Mg2AgIn8 in P4/mmm | r²SCAN | spectral extent of optical hyperbolicity 0.00 eV | mean interband ε″ (800–2500 nm) 74
Mg4Ir2Au in I4/mmm | r²SCAN | spectral extent of optical hyperbolicity 0.72 eV | mean interband ε″ (800–2500 nm) 21
tetragonal Fe₅Ni₄ in I4/mmm, No. 139 | r²SCAN | spectral extent of optical hyperbolicity 0.00 eV | mean interband ε″ (800–2500 nm) 31
rhombohedral Mg₄ZnTa₃N₈ in R3̄m, No. 166 | r²SCAN | spectral extent of optical hyperbolicity 0.12 eV | mean interband ε″ (800–2500 nm) 0.97
rhombohedral Mg₆PtAg in R3̄m, No. 166 | r²SCAN | spectral extent of optical hyperbolicity 0.00 eV | mean interband ε″ (800–2500 nm) 18
orthorhombic LaPdSn₄ in Cmcm, No. 63 | r²SCAN | spectral extent of optical hyperbolicity 0.00 eV | mean interband ε″ (800–2500 nm) 42
orthorhombic LaCuZn₂Al in Imm2, No. 44 | r²SCAN | spectral extent of optical hyperbolicity 0.00 eV | mean interband ε″ (800–2500 nm) 37
orthorhombic La₂Pd₆GaB in Pmmn, No. 59 | r²SCAN | spectral extent of optical hyperbolicity 0.00 eV | mean interband ε″ (800–2500 nm) 36
orthorhombic YPd₂Ga in Pnma, No. 62 | r²SCAN | spectral extent of optical hyperbolicity 0.00 eV | mean interband ε″ (800–2500 nm) 31
orthorhombic Ca₂Pd₆BAs in Pmmn, No. 59 | r²SCAN | spectral extent of optical hyperbolicity 0.00 eV | mean interband ε″ (800–2500 nm) 36
Sr3InGaSn2 in Imm2 | r²SCAN | spectral extent of optical hyperbolicity 0.51 eV | mean interband ε″ (800–2500 nm) 9.7
orthorhombic BaCaZn₃ in Cmcm, No. 63 | r²SCAN | spectral extent of optical hyperbolicity 0.00 eV | mean interband ε″ (800–2500 nm) 40